Calculated properties

According to r2SCAN shifted to the HSE06 gap + spin-orbit coupling, F12 Li3 Mg4 Tl1 in Im-3, cubic has a direct absorption edge (α = 10 μm⁻¹) of 6.48 eV, an α_direct at λ = 589 nm of 0.00 per μm and an ideal solar conversion efficiency of a 0.5 micron thick PV cell without phonon-assisted absorption of 0.0 %. At the HSE06 level, FeRh4ZnIn2 in P4/mmm shows a magnetic moment of 0.58 Bohr magnetons per atom. At the BEEF-vdW level, Al5 Ru3 in Amm2, orthorhombic (on the lattice of Ag3Al5) shows a density of states N(E) averaged over approximately EF ± 0.2 eV of 0.801 states/eV per atom. According to r2SCAN, F6 Nb1 Zr1 in Fm-3m, cubic has a maximum on-site magnetic moment of 1.50 Bohr magnetons, a μ0M of 0.00 T and a FM stabilisation energy against the most favourable competing order of -17 meV per magnetic atom. According to PET-MAD-S 1.6 (machine-learned potential), In1 Nb2 Ru3 in P4/mmm, tetragonal has a heat of formation of -0.31 eV/atom. According to r2SCAN, Mg2Zr5O12 in P-1 has a low-frequency dielectric constant of 24.2. At the r2SCAN+rVV10 level, Br6 Ca1 Cu2 K2 in C2/m, monoclinic shows an average QTAIM charge of K of 0.87 e, an average QTAIM charge of Ca of 1.55 e, an average QTAIM charge of Cu of 0.50 e and an average QTAIM charge of Br of -0.71 e. According to r2SCAN+U, O4 Ti1 V1 in Cm, monoclinic (at 600 K) has a κ_lat (a axis) of 4.4 W m⁻¹ K⁻¹, a LTC along the b-axis of 6.7 W m⁻¹ K⁻¹ and a lattice thermal conductivity κl in the c direction of 7.4 W m⁻¹ K⁻¹. At the r2SCAN+rVV10 level, C22H18 in P-1, triclinic shows an energy above the ground-state hull of 203 meV/atom, an E_coh of 5.23 eV/atom and a density of 1.32 g/cm3. According to HSE06+D3, SrMgF4 in P21 has a unit-cell parameter a of 7.438 Å, a b-axis length of 16.813 Å, a cell parameter along the c axis of 7.750 Å and a beta of 104.98 deg. At the r2SCAN-L level, Hf3 Ni1 Pt2 in P21/m, monoclinic shows a calculated Eg of 0.00 eV. At the r2SCAN level, Ca1 Co1 Ga2 Zn1 in P4/mmm, tetragonal shows an EFG Vzz (Ca) of 0.20 ×10²¹ V/m², an electric field gradient asymmetry η at the calcium nucleus of 0.00, a magnitude of the Ca quadrupole coupling constant of 0.194 MHz, a highest nuclear quadrupole resonance frequency of calcium of 0.042 MHz, an EFG Vzz (Co) of -1.65 ×10²¹ V/m² and an electric field gradient asymmetry η at the cobalt nucleus of 0.00. According to HSE06 + spin-orbit coupling, electron carriers in BABF in P63/m, hexagonal has a maximum PF/τ at 300 K with a Seebeck coefficient of at least 100 μV/K in magnitude of 2.8 ×10¹⁰ W/(m K² s), a maximum PF/τ at 600 K with a Seebeck coefficient of at least 100 μV/K in magnitude of 7.9 ×10¹⁰ W/(m K² s) and a maximum PF/τ at 900 K with a Seebeck coefficient of at least 100 μV/K in magnitude of 35 ×10¹⁰ W/(m K² s). At the SOGGA level, Al1 Mo1 Ni1 in Imma, orthorhombic shows a heat of formation of -0.35 eV/atom. At the r2SCAN+rVV10 level, LiI·H2O in Pmma, orthorhombic shows a valence-band density-of-states effective mass of 2.5 m0, an effective density of states at the valence band edge at 300 K of 1e+20 cm⁻³ and an E(VB) − E(VB−1) of 0.00 eV. At the r2SCAN with HSE06 band edges level, ZrSi on In2AsP(001) (remark: this method failed a lab check: a barrier's change between two contacts on one III–V crystal; this method failed a lab check: a barrier's change between two nitrides or other such compounds on Si or Ge) shows a Schottky barrier Φn of 0.01 eV and a Schottky barrier Φp of 0.74 eV. At the r2SCAN level, B4 Ti3 in Immm, orthorhombic (at 300 K) (remark: metallic, and in good metals electrons carry most of the heat; the lattice part leaves out scattering by electrons, so may be too high) shows an electronic heat conductivity λe at 300 K by the Wiedemann–Franz–Lorenz law of 56 W m⁻¹ K⁻¹, a κ_lat (a axis) of 110 W m⁻¹ K⁻¹, a LTC along the b-axis of 96 W m⁻¹ K⁻¹ and a lattice thermal conductivity κl in the c direction of 76 W m⁻¹ K⁻¹. At the r2SCAN level, Sb1 Zr1(112) surface in Cmcm, orthorhombic shows a surface formation energy of 0.72 J m-2. According to PBEsol, Ga1 In2 N3 in P-3m1, trigonal (remark: doubtful) has an orientationally averaged effective hole mass (harmonic average) of 0.597 m0. According to r2SCAN+rVV10 with HSE06 band edges, C2/c LuNbO4(010) with a P21/c ZrO2(110) overlayer has a ΔEv (film relative to the substrate) of 1.06 eV and a ΔEc (film relative to the substrate) of 1.06 eV. According to r2SCAN, Ge1 Mg1 O8 P2(001) surface in C2/m, monoclinic (half a layer of Ge termination above O) has a Δz of surface Ge (positive away from the slab center) of -0.21 Å. At the r2SCAN with HSE06 band edges level, Mg on Y's site in YBi(PO4)2 in I-4m2 (in the growth that favours it most) (remark: further charges may be stable) shows a defect formation energy at mid-gap of -0.13 eV. At the r2SCAN+rVV10 with HSE06 band edges level, Pm-3m Ca3BiN(110) with a Fm-3m GeTe(110) overlayer shows a ΔEv (film relative to the substrate) of -0.181 eV and a ΔEc (film relative to the substrate) of -0.608 eV. According to r2SCAN+U+rVV10 shifted to the HSE06 gap, Tl3In3VBr8 in R-3m has a static index of refraction (electronic only) of 2.16, a high-frequency dielectric constant ε∞ of 4.65, an index of refraction at 589 nm of 2.33, an optical anisotropy Δn in the long-wavelength limit of 0.005, a 589 nm birefringence of 0.009 and a direct absorption edge (α = 1 μm⁻¹) of 2.57 eV.